Calculated properties

compound	symmetry	functional	result
diamond-cubic Ge	Fd-3m	DFT-PBEsol	unit-cell volume 188.0 Å³; number of atoms in the cell 8
LiBS2	R3m	vdW-DF	unit-cell volume (hexagonal axes, Z = 3) 193.6 Å³
NbTiSi4	C2/m, #12	PET-OMat-S (machine-learned potential)	unit-cell volume (24 atoms) 354.4 Å³
YNi4Ga	Cmmm	PET-OMat-S (machine-learned potential)	unit-cell volume (Z = 2) 168.9 Å³; volume per atom 14.08 Å³
Hf3Ni3Ge2Si	P-62m, #189	PET-OMat-S (machine-learned potential)	unit-cell volume (9 atoms) 136.4 Å³; volume per atom 15.16 Å³
molybdenum(III) bromide (MoBr3)	Pmmn, #59	DFT-PBE	unit-cell volume 599.4 Å³; number of formula units Z 4
Li8Sr2Ga9	R3m, #160	DFT-r2SCAN	unit-cell volume (hexagonal axes, Z = 3) 1041 Å³; volume per atom 18.26 Å³
Ni5P	C2/m, #12	DFT-r2SCAN	unit-cell volume 251.8 Å³; number of formula units Z 4
ahrensite (iron(II) orthosilicate)	-	DFT (LDA)	unit-cell volume (56 atoms) 527.9 Å³
rock-salt GeS	Fm-3m	r2SCAN+SOC	unit-cell volume (8 atoms) 156.4 Å³
SrZrP2O8	P-3, #147	DFT-HSE06	unit-cell volume (12 atoms) 170.2 Å³
platinum (Pt)	-	revPBE	unit-cell volume (4 atoms) 63.17 Å³